When vacancy-ordered double perovskite Cs₂PbCl₆ is calculated with PBEsol+D3(BJ), the conventional cell volume (36 atoms) is 1041 Å³.
When C1 N2 Nb3 (space group Ima2) is calculated with r2SCAN, the conventional cell volume is 281.3 Å³ and the number of atoms in the cell is 24.